## TiSi2C3 (P3m1)
DFT (LDA) results
cell volume V (Z = 1): 65.56 Å³
volume per atom: 10.93 Å³

## Ga2TiO4Se (#32)
r²SCAN+U+rVV10 results
unit cell volume: 423.4 Å³
number of atoms in the cell: 32

## Sr2NbWO6 (#225)
r²SCAN+U results
conventional cell volume (Z = 4): 529.2 Å³

## MgHg3In2 (#187)
DFT-r2SCAN results
unit-cell volume: 145.8 Å³
number of formula units Z: 1
volume per atom: 24.30 Å³

## In2GaSb3 (#9)
DFT-r2SCAN results
unit cell volume: 790.9 Å³
number of atoms in the cell: 24
volume per atom: 32.95 Å³

## TiNbCo6 (#123)
PET-OMat-S (machine-learned potential) results
volume of the unit cell (Z = 1): 94.07 Å³

## Li2Mn3O7 (#12)
PBE+U results
cell volume (24 atoms): 246.2 Å³

## CsCdCuSe2 (Cmme)
DFT-HSE06 results
unit cell volume (Z = 4): 618.1 Å³

## ZnSn4SeTe4 (I4mm)
r²SCAN+rVV10 results
unit cell volume: 583.4 Å³
number of atoms in the cell: 20
volume per atom: 29.17 Å³

## Pd3In (Pmmn)
DFT-PBEsol results
unit cell volume: 125.2 Å³
number of formula units Z: 2
volume per atom: 15.65 Å³

## Ca2NiO3Br (#129)
r²SCAN+U+rVV10 results
unit-cell volume (14 atoms): 206.5 Å³

## KU2Te6 (#71)
DFT-r2SCAN results
unit cell volume: 630.7 Å³
number of formula units Z: 2